{"formula": "Cd2Cl3F", "sg": "C2/m", "xc": "r2SCAN+rVV10 shifted to the HSE06 gap", "onset of direct absorption at 1 per μm [eV]": 5.14, "calculated onset above band gap [eV]": 0.23, "onset of direct absorption at 10 per μm [eV]": 5.99, "direct absorption at 589 nm [per μm]": 0.00, "efficiency of an ideal solar cell 0.5 μm thick by direct absorption [%]": 0.0}
{"formula": "In2TiHf", "sg": "P4/mmm", "xc": "DFT-r2SCAN", "mean Bader charge (Hf) [e]": 0.76, "mean Bader charge (Ti) [e]": 0.89, "mean Bader charge (In) [e]": -0.83}
{"formula": "Cd2MgSe2S", "sg": "Cmc21", "case": "inner-shell 3d electrons of Se atoms, reference: 2H-NbSe2, in space group 194", "xc": "DFT-r2SCAN", "binding energy from the valence band top [eV]": 52.82, "binding energy shift [eV]": -0.28, "initial state part of the shift [eV]": -1.13, "screening part of the shift [eV]": 0.85}
{"formula": "Pt7Sb", "sg": "Fm-3m", "xc": "DFT-r2SCAN", "wavelength (dip in reflectance) [nm]": 420, "reflectance (dip in reflectance) [%]": 54}
{"formula": "TiZrPb2O6", "sg": "R3m", "case": "As replacing Ti", "xc": "DD-RSH-CAM", "transition level above valence band (+1/-1) [eV]": 2.74, "transition level below conduction band (+1/-1) [eV]": 1.61}
{"formula": "ZnO(10-10) [P63mc] grown on Mg2SiO4(101) [Pnma]", "xc": "r2SCAN+rVV10", "work of separation [J/m²]": 1.78, "shortest distance across [Å]": 1.93, "interface dipole [eV]": 1.41}
{"formula": "MgCu2SiSe2S2", "sg": "Fmm2", "case": "Zn replacing Cu", "xc": "DFT-HSE06", "transition level above valence band (+1/-1) [eV]": 2.24, "transition level below conduction band (+1/-1) [eV]": 0.17}
{"formula": "AuNiF", "sg": "Pmn21", "xc": "DFT-r2SCAN", "resistivity times mean free path along worst axis [×10⁻¹⁶ Ω m²]": 257}
{"formula": "Ba2DySbO6", "sg": "Fm-3m", "case": "Sb vacancy", "xc": "r2SCAN with HSE06 band edges", "zero phonon line (electron capture at charge -1) [eV]": 3.05, "relaxation energy (electron capture at charge -1) [eV]": 2.85, "mean phonon energy (electron capture at charge -1) [meV]": 40, "lower bound on the Huang Rhys factor (electron capture at charge -1)": 70.6, "classical barrier to nonradiative capture (electron capture at charge -1) [eV]": 0.00}
{"formula": "BeHg2Te3", "sg": "Cmc21", "case": "Te-on-Hg antisite defect, in the growth limit that most favours this defect", "xc": "r2SCAN+rVV10 with HSE06 band edges", "remark": "further charges may be stable", "formation energy with Fermi level at valence band top (charge +2) [eV]": 1.09, "formation energy with Fermi level at valence band top (charge +1) [eV]": 1.16, "formation energy with Fermi level at valence band top (charge 0) [eV]": 1.33, "formation energy with Fermi level at valence band top (charge -1) [eV]": 2.28, "formation energy with Fermi level at valence band top (charge -2) [eV]": 3.14}
{"formula": "ZrCu2Ba2S5", "sg": "C2/m", "xc": "HSE06+D3", "volume [Å³ per atom]": 21.1}
{"formula": "Ga2ZnRh2", "sg": "P4/mbm", "xc": "DFT-r2SCAN", "calculated band gap [eV]": 0.00}
{"formula": "Ti2RbBr8", "sg": "P-1", "xc": "r2SCAN+U+rVV10", "magnetisation [T]": 0.031, "spin polarisation at Fermi level [%]": 100}
{"formula": "Al2Fe3Si", "sg": "P63/mmc", "xc": "DFT-r2SCAN", "largest spin moment within a sphere [μB]": 2.17}
{"formula": "alpha-TiNI", "sg": "Pmmn", "xc": "HSE06 + SOC", "undoped conductivity over relaxation time (c, 300 K) [×10¹⁸ per Ω m s]": 3.5e-05, "undoped conductivity over relaxation time (c, 600 K) [×10¹⁸ per Ω m s]": 0.0077, "undoped conductivity over relaxation time (c, 900 K) [×10¹⁸ per Ω m s]": 0.051}
{"formula": "BaSr2SnS4", "sg": "Imma", "xc": "r2SCAN+rVV10", "nearest neighbours (Sr–S) [Å]": 2.97, "nearest neighbours (Sn–S) [Å]": 3.03, "nearest neighbours (Ba–S) [Å]": 3.10}
{"formula": "Ag2IF·H2O", "sg": "P21", "case": "hole transport", "xc": "HSE06 + SOC", "Seebeck coefficient at 600 K (doping 1e+18 per cm³) [μV/K]": 613, "Seebeck coefficient at 600 K (doping 1e+19 per cm³) [μV/K]": 415, "Seebeck coefficient at 600 K (doping 1e+20 per cm³) [μV/K]": 222, "Seebeck coefficient at 600 K (doping 1e+21 per cm³) [μV/K]": 60}
{"formula": "half-Heusler NiTmSb", "xc": "DFT-r2SCAN", "shear modulus [GPa]": 67.7, "Young's modulus [GPa]": 167, "Poisson ratio": 0.23, "density [g/cm³]": 9.52, "hydrostatic bulk modulus [GPa]": 104, "universal anisotropy index": 0.12}
{"formula": "rutile SnO2", "sg": "P42/mnm", "case": "hole transport", "xc": "PBEsol on HSE06 bands", "conductivity mass at 300 K (a) [m_e]": 1.4, "conductivity mass at 300 K (c) [m_e]": 1.9}
{"formula": "CrVS3", "sg": "P21/m", "case": "at 300 K", "xc": "DFT-r2SCAN", "frequency below which heat is carried (50%) [cm-1]": 73, "frequency below which heat is carried (90%) [cm-1]": 170}
{"formula": "Rh7Ti", "sg": "Fm-3m", "case": "+3% (001) biaxial strain", "xc": "PET-MAD-S 1.6 (machine-learned potential)", "remark": "without LO-TO splitting", "top optical phonon [cm⁻¹]": 234}
{"formula": "Pd2Nb4Ta5", "sg": "C2/m", "xc": "DFT-r2SCAN", "resistivity times mean free path along worst axis [×10⁻¹⁶ Ω m²]": 17.8}
{"formula": "(111) In3Co surface", "sg": "P42/mnm", "case": "terminated by half a layer of In over In", "xc": "DFT-r2SCAN", "surface energy [J/m²]": 0.83}
{"formula": "BaAs2O6", "sg": "P63/mcm", "case": "300 K", "xc": "DFT-r2SCAN", "median speed (heat carriers along the best direction) [km/s]": 2.5, "median lifetime (heat carriers along the best direction) [ps]": 12}
{"formula": "BaPt2Ge2", "sg": "I4/mmm", "xc": "DFT-r2SCAN", "plasma frequency [eV]": 5.21, "rms Fermi velocity [×10⁵ m/s]": 7.12, "resistivity times mean free path [×10⁻¹⁶ Ω m²]": 14.2, "lowest plasma frequency [eV]": 2.79, "highest plasma frequency [eV]": 6.07, "resistivity times mean free path along best axis [×10⁻¹⁶ Ω m²]": 10.9}
{"formula": "ZnAg2Sr5", "sg": "I4/mcm", "xc": "DFT-r2SCAN", "site moments (Zn) [μB]": 0.20}
{"formula": "Mn5Co6Ga", "sg": "Cmmm", "xc": "DFT-r2SCAN", "states at the Fermi level per eV per atom of its element (Mn 3d)": 0.57, "states at the Fermi level per eV per atom of its element (Co 3d)": 0.57, "states at the Fermi level per eV per atom of its element (Ga 4s)": 0.023, "states at the Fermi level per eV per atom of its element (Ga 4p)": 0.15}
{"formula": "Al2AgPtLa", "sg": "P4/nmm", "xc": "DFT-r2SCAN", "resistivity times mean free path along worst axis [×10⁻¹⁶ Ω m²]": 33.7}
{"formula": "CuCs2Cl7", "sg": "I4/mmm", "xc": "r2SCAN+rVV10", "distance to the next valence band [eV]": 0.00}
{"formula": "V2ScLuO8", "sg": "I-4m2", "xc": "HSE06+BSE", "remark": "doubtful", "binding energy of the lowest direct exciton [eV]": 0.758, "refractive index at 589 nm with excitons": 2.241}
{"formula": "Mg5Y", "sg": "Cmmm", "case": "+3.6% shear strain between [001] and [100]", "xc": "DFT-HSE06", "lowest optical phonon at the zone centre (negative if imaginary) [cm⁻¹]": 135.0}
{"formula": "Ga2Cu4TiSc", "sg": "P4/mmm", "xc": "DFT-r2SCAN", "mean Bader basin volume (Sc) [Å³]": 10.3, "mean Bader basin volume (Ti) [Å³]": 10.2, "mean Bader basin volume (Cu) [Å³]": 14.7, "mean Bader basin volume (Ga) [Å³]": 15.5}